First-principles data

Cd₂Mg₂Se₃Te [C2], substitutional lithium on the magnesium site; DD-RSH-CAM (remark: further charges may be stable); ε(+1/0) − Ev: 0.20 eV; donor ionization energy (+1/0): 2.82 eV; acceptor ionization energy (0/-1): 0.73 eV; Ec − ε(0/-1): 2.28 eV
AsCdNa [Pnma], interstitial hydrogen atom; r2SCAN with HSE06 band edges; ε(+1/0) − Ev: 0.23 eV; donor ionization energy (+1/0): 0.00 eV
potassium tellurite [P3̄], substitutional fluorine on the oxygen site; hybrid DFT (HSE06); ε(+1/-1) − Ev: 3.10 eV; Ec − ε(+1/-1): 1.66 eV
cesium hexafluorohafnate [P3̄m1], fluorine interstitial; hybrid DFT (HSE06) (remark: further charges may be stable); ε(+1/0) − Ev: 0.95 eV; donor ionization energy (+1/0): 8.63 eV; acceptor ionization energy (0/-1): 2.87 eV; Ec − ε(0/-1): 6.71 eV
AgCu₂PS₄ [Pmn2₁], substitutional vanadium on the copper site; r2SCAN with HSE06 band edges; ε(+2/+1) − Ev: 0.42 eV; Ec − ε(+2/+1): 2.00 eV; ε(+1/0) − Ev: 1.48 eV; donor ionization energy (+1/0): 0.95 eV; ε(0/-2) − Ev: 1.82 eV; Ec − ε(0/-2): 0.60 eV
bixbyite yttrium oxide, substitutional carbon on the oxygen site; DD-RSH-CAM (remark: further charges may be stable); ε(-1/-2) − Ev: 5.34 eV; Ec − ε(-1/-2): 1.72 eV
CdZnSe2 [Cm], Li on Cd's site, site 2a at 0 0 0; hybrid DFT (HSE06); acceptor ionization energy (0/-1): 0.06 eV; Ec − ε(0/-1): 1.79 eV
Lu₂O₆W [P2/c], missing oxygen atom, Wyckoff position 4g (0.35, 0.03, 0.07); DD-RSH-CAM (remark: further charges may be stable); ε(+2/+1) − Ev: 4.24 eV; Ec − ε(+2/+1): 1.60 eV; ε(+1/0) − Ev: 4.55 eV; donor ionization energy (+1/0): 1.29 eV